{"compound": "Au₆LiAg", "space_group": "Cmmm", "method": "vdW-DF-cx", "unit-cell volume [Å³]": 271.8, "number of formula units Z": 2}
{"compound": "IrCuGa₄", "space_group": "P4/mmm", "method": "GGA-PBEsol", "unit-cell volume [Å³]": 98.10, "number of formula units Z": 1}
{"compound": "Mg₃Zn₇Te₂O₁₆", "space_group": "C222₁", "method": "r²SCAN", "unit-cell volume [Å³]": 1243, "number of formula units Z": 4}
{"compound": "Na2InGaS4", "space_group": "I-4", "method": "MS-PBEl", "unit-cell volume (16 atoms) [Å³]": 411.5, "volume per atom [Å³]": 25.72}
{"compound": "MgCoSb", "space_group": "F-43m", "method": "r²SCAN", "unit-cell volume (12 atoms) [Å³]": 219.1}
{"compound": "YFe₂NiGa₄", "space_group": "R-3m", "method": "r²SCAN", "unit-cell volume (hexagonal axes, Z = 3) [Å³]": 378.3}
{"compound": "InZr₃F₁₃", "space_group": "P-3m1", "method": "r2SCAN+rVV10", "unit-cell volume [Å³]": 488.6, "number of formula units Z": 2, "volume per atom [Å³]": 14.37}
{"compound": "Ga", "space_group": "Im-3m", "method": "GGA-PBEsol", "remark": "doubtful", "unit-cell volume [Å³]": 36.21, "number of atoms in the cell": 2}
{"compound": "In3Al2P3As2", "space_group": "R3m", "method": "GGA-PBE", "unit-cell volume (hexagonal axes) [Å³]": 757.5, "number of formula units Z": 3}
{"compound": "WV₂", "space_group": "Fd-3m", "method": "SevenNet-l3i5 (machine-learned potential)", "unit-cell volume [Å³]": 343.9, "number of formula units Z": 8}
{"compound": "BiSbS₃", "space_group": "R3m", "method": "r2SCAN+rVV10", "unit-cell volume (hexagonal axes) [Å³]": 379.1, "number of atoms in the cell": 15}
{"compound": "hexagonal Mn3Ge", "space_group": "P63/mmc", "method": "HSE", "unit-cell volume (Z = 2) [Å³]": 132.3}
{"compound": "L10 VRh", "method": "DFT-LDA", "unit-cell volume [Å³]": 25.80, "number of formula units Z": 1}
{"compound": "TaIr2Ga", "space_group": "I4/mmm", "method": "PET-OMat-S (machine-learned potential)", "unit-cell volume [Å³]": 122.6, "number of formula units Z": 2}
{"compound": "Sn3TiS2Se3", "space_group": "P3m1", "method": "rVV10", "unit-cell volume [Å³]": 232.1, "number of atoms in the cell": 9}
{"compound": "W₂MoO₉", "space_group": "Cmmm", "method": "CHGNet 0.3.0 (machine-learned potential)", "unit-cell volume (24 atoms) [Å³]": 375.8}
{"compound": "WMoRu₅Ag", "space_group": "Amm2", "method": "GGA-PBEsol", "unit-cell volume (16 atoms) [Å³]": 225.7, "volume per atom [Å³]": 14.11}
{"compound": "orthorhombic MgSiN₂", "space_group": "Pna2₁", "method": "PET-OMat-S (machine-learned potential)", "unit-cell volume (16 atoms) [Å³]": 173.7}
{"compound": "ilmenite-type KSbO₃", "method": "GGA-PBEsol", "unit-cell volume (hexagonal axes) [Å³]": 464.1, "number of formula units Z": 6}
{"compound": "Ti5Cr", "space_group": "P-1", "method": "OFR2", "unit-cell volume [Å³]": 95.13, "number of atoms in the cell": 6}
{"compound": "CeYCo₄Si₄", "space_group": "C2/m", "method": "GGA-PBE", "unit-cell volume [Å³]": 299.2, "number of formula units Z": 2}
{"compound": "AlP", "space_group": "P4₂/mnm", "method": "DFT-LDA", "unit-cell volume (8 atoms) [Å³]": 168.4}
{"compound": "palmierite-type Ba₃Nb₂O₈", "method": "GGA-PBEsol", "unit-cell volume (hexagonal axes, Z = 3) [Å³]": 662.2}
{"compound": "RuSi₂", "space_group": "Fm-3m", "method": "GGA-PBE", "unit-cell volume (12 atoms) [Å³]": 183.2}
{"compound": "rock-salt CaPo", "method": "HSE", "unit-cell volume [Å³]": 279.6, "number of formula units Z": 4}
{"compound": "Ba₃Sr₂Sc₄NbO₁₃", "space_group": "P4/mmm", "method": "GGA-PBEsol", "unit-cell volume [Å³]": 656.4, "number of formula units Z": 2}
{"compound": "Ni3Pt9Al4", "space_group": "Amm2", "method": "GGA-PBEsol", "unit-cell volume [Å³]": 438.3, "number of atoms in the cell": 32}
{"compound": "Ti₄C₃N", "space_group": "Pm-3m", "method": "GGA-PBEsol", "unit-cell volume [Å³]": 77.78, "number of atoms in the cell": 8, "volume per atom [Å³]": 9.723}
{"compound": "PO2", "space_group": "Pmn21", "method": "r2SCAN+rVV10", "unit-cell volume (12 atoms) [Å³]": 148.3, "volume per atom [Å³]": 12.36}
{"compound": "Ag₂AlBTe₃Se", "space_group": "P1", "method": "GGA-PBEsol", "unit-cell volume (Z = 1) [Å³]": 201.5}
{"compound": "HfPt₆Al", "space_group": "Amm2", "method": "MACE-MPA-0 (machine-learned potential)", "unit-cell volume (Z = 6) [Å³]": 754.8}
{"compound": "Mg₂Ag₅Al₅", "space_group": "Pmmm", "method": "r²SCAN", "unit-cell volume [Å³]": 219.6, "number of atoms in the cell": 12}